First-principles data

r2SCAN meta-GGA run on NdLu2Ni9 (space group R-3m) finished: mass density = 10.14 g cm⁻³, decomposition energy ΔEd (compound minus competing phases) = -14 meV per atom, density of states at the Fermi level = 0.74 per eV per atom